r2SCAN meta-GGA run on Pd3Ga2Al3Si (palladium gallium aluminum silicide) (Imm2) finished: mean atomic volume = 17 A^3/atom
MACE-MPA-0 (machine-learned potential) run on ZnGeN2 (R-3m) finished: lowest Γ-point phonon frequency excluding acoustic modes (imaginary reported as negative) = -94.47 1/cm
CHGNet 0.3.0 (machine-learned potential) run on AlB2-type MgB2 (P6/mmm), +1.6% uniaxial strain along [0001] finished: ΔE vs. the undeformed cell = 2.017 meV per atom, axial stress under uniaxial loading (tensile positive) = 4.013 GPa
PBEsol+DMFT at 600 K with a fixed double counting run on Y6Co6Ni16Zn (Fm-3m), double counting: fixed, kelvin: 600 finished: smaller of the magnetic-ion shares of the valence and conduction band edge states in DMFT, taken as 0 when no gap exists or a wide band sets it = 0.0 %
DFT (PBE) run on Pd (Fm-3m), -2% biaxial strain in the (001) plane finished: D(E) averaged from about 0.2 eV below to about 0.2 eV above EF = 2.170 states/eV per atom, average Fermi velocity = 2.832 10⁵ m/s, direction-averaged Drude plasma frequency = 7.202 eV, free-carrier plasma energy in the ab plane = 7.241 eV, ωp ∥ c = 7.123 eV, orientationally averaged ρλ figure of merit = 4.134 10⁻¹⁶ Ω m² [measured: unstrained Pd (Fm-3m): plasma energy 5.67 eV (from infrared Drude fit, optical), plasma energy 6.5 eV (crystalline, Drude range up to 0.16 eV, damping 0.16 eV, optical)]
DFT (PBEsol) run on intermetallic TiAgCu2 (I-4m2), constrained to the TiAgAl2 lattice finished: calculated energy gap = 0.0 eV
r2SCAN meta-GGA run on Ag2FeO2 (silver iron oxide) (P-3m1) finished: largest atomic magnetic moment = 3.74 μB, net magnetization = 0.00 T, modulus of the electron spin polarization P(EF) = 0.0 %, min(E_non-FM) − EFM = -46 meV per magnetic atom
r2SCAN+rVV10 run on CsAs4O6Cl (P6/mmm) finished: calculated density = 4.16 g/cm^3, E_hull (compound itself excluded from the hull) = -21 meV per atom, E_coh = 4.11 eV/atom